Calculated properties

ZrGa3, (100) film, about 10 Å thick, with Si for the outermost Ga / LDA / electronic DOS in a window of about ±0.2 eV centered on the Fermi energy: 0.287 states/eV per atom
tetragonal Ag1 Pt1 [#123] / GGA-PBE / electronic DOS in a window of about ±0.2 eV centered on the Fermi energy: 0.692 states/eV per atom / ⟨v$_{F}$⟩: 5.362 10⁵ m/s / G$_{VRH}$: 41.81 GPa / Young's modulus E in the Hill approximation: 115.3 GPa / stiffness matrix element C11: 277.2 GPa / stiffness matrix element C12: 90.60 GPa